Simulation summary

Calculations on α-TaO₅P with r2SCAN meta-GGA yield an energy above hull of 20 meV/atom, a cohesive energy of 6.44 eV/atom, a density of 5.83 g/cm³ and a formation energy with spin-orbit coupling of -2.789 eV/atom.
Calculations on TlCs₅Cl₆ (space group C2/m) with r2SCAN+rVV10 yield an isochoric specific heat at 298 K of 0.272 J/(g K).
With PBEsol+DMFT at 600 K with a fixed double counting, we obtain for Ti₂N₂S (space group P6₃/mmc) (double counting: fixed, bands: pbesol, kelvin: 600) a magnetic ions' share of the states at the poorer edge of the gap by DMFT, taken as 0 if there is no gap or a wide band sets it of 0.00 %.
Calculations on NiRu₂ (space group P-3m1) (+1.6% biaxial strain in the (0001) plane) with PET-OMat-S (machine-learned potential) yield a volume of 13.3 Å³/atom.
Calculations on Ga₂H₃P₃O₉ (space group P6₃/m) (at 300 K) with r2SCAN meta-GGA yield a cubic forces at classical thermal displacements percent of harmonic of 14, a four phonon percent of heat carrying phonons scattering of 22 and a tunnelling percent of conductivity of 10.
Calculations on C₁₀H₈Cl₂Cu₂N₂ (space group P2₁/c) with HSE06 hybrid DFT yield a calculated band gap of 1.93 eV.
With r2SCAN meta-GGA, we obtain for SnNiLuLi (space group F-43m) a formation energy of -0.59 eV/atom.
With DFT (PBEsol), we obtain for Al₄Ga₂ScP₇ (space group Imm2) a volume of 21.1 Å³/atom.
Calculations on AlCu₃Y₂Ge₄ (space group P-4m2) with r2SCAN meta-GGA yield a states at the Fermi level of 0.11 per eV per atom.
Calculations on Fm-3m RbF(100) on P-4m2 AlGaAs2(001) [zincblende (100)] with r2SCAN+rVV10 with HSE06 band edges yield a valence offset (film less substrate) of -4.92 eV and a conduction offset (film less substrate) of 1.08 eV.
With r2SCAN meta-GGA, we obtain for CaBi2TiO6 (space group R3) a largest Pockels coefficient of 13.5 pm/V, a largest n3r of 174 pm/V and a largest n3r over the permittivity along the field of 6.63 pm/V.
Calculations on PbK₂RbF₈ (space group P2/m) with r2SCAN meta-GGA yield a volume of 19.6 Å³/atom.
Calculations on PdLa₃ (space group Cmcm) with r2SCAN meta-GGA yield a magnetic moment of 0.03 μB/atom.
With r2SCAN meta-GGA, we obtain for Ir₂RuNi (space group Pmmm) a field gradient Vzz (Ni) of 2.68 ×10²¹ V/m², a field gradient's asymmetry (Ni) of 0.71, a quadrupole coupling size (Ni) of 10.5 MHz and a highest NQR line (Ni) of 5.68 MHz.
Calculations on trigonal CaZn₂P₂(0001)/monoclinic La₂Si₂O₇(001) with r2SCAN+rVV10 yield a work of separation of 0.784 J/m², a shortest distance across of 1.98 Å and an interface dipole of 0.281 eV.
With HSE06 hybrid DFT, we obtain for hydrogen at an interstitial site paired with aluminum replacing zinc in ZnGaInO₄ (space group P2/m) (an ordered alloy) (remark: at or just beyond a band edge in HSE06) a transition level above valence band (+2/0) of 3.14 eV and a transition level below conduction band (+2/0) of -0.15 eV.
With r2SCAN+rVV10 with HSE06 band edges, we obtain for the tellurium self-interstitial in BeCd₃Te₄ (space group I-42m) a zero phonon line (electron capture at charge +1) of 1.75 eV, a relaxation energy (electron capture at charge +1) of 0.19 eV, a mean phonon energy (electron capture at charge +1) of 23 meV, a lower bound on the Huang Rhys factor (electron capture at charge +1) of 8.2, a classical barrier to nonradiative capture (electron capture at charge +1) of 3.15 eV and an emission peak if radiative (electron capture at charge +1) of 1.56 eV.
Calculations on C₁₀H₁₂MnN₂O₆ (space group C2/c) with r2SCAN+rVV10 yield an elastic constant (C44) of 32.2 GPa, an elastic constant (C55) of 4.2 GPa, an elastic constant (C66) of 4.6 GPa, an elastic constant (C15) of -1.3 GPa, an elastic constant (C25) of -5.7 GPa and an elastic constant (C35) of -7.6 GPa.
Calculations on SnNa₂Br₄ (space group Cmmm) with SCAN+rVV10 (remark: doubtful) yield a hole mass (harmonic mean over directions) of 1.187 m_e.
Calculations on Zn₂Pd₃Y (space group P6₃/mmc) with r2SCAN meta-GGA yield a field gradient Vzz (Y) of -3.04 ×10²¹ V/m², a field gradient's asymmetry (Y) of 0.00, a field gradient Vzz (Zn) of 3.25 ×10²¹ V/m², a field gradient's asymmetry (Zn) of 0.00, a quadrupole coupling size (Zn) of 9.59 MHz and a highest NQR line (Zn) of 2.88 MHz.
Calculations on Sc4SnC2As (space group P-6m2) with r2SCAN meta-GGA yield a formation energy of -0.89 eV/atom.
Calculations on hole carriers in Ga₂Li₂GeS₆ (space group Fdd2) with r2SCAN with spin–orbit coupling yield a Seebeck coefficient at 900 K (doping 1e+18 per cm³) of 749 μV/K, a Seebeck coefficient at 900 K (doping 1e+19 per cm³) of 551 μV/K, a Seebeck coefficient at 900 K (doping 1e+20 per cm³) of 355 μV/K and a Seebeck coefficient at 900 K (doping 1e+21 per cm³) of 173 μV/K.
With r2SCAN meta-GGA, we obtain for AgRhCa₂ (space group P4/mmm) a mean Bader charge (Ca) of 1.29 e, a mean Bader charge (Rh) of -1.58 e and a mean Bader charge (Ag) of -0.99 e.
With r2SCAN meta-GGA, we obtain for ScBi₂O₄Cl (space group P4/mmm) a distance to the next valence band of 0.98 eV.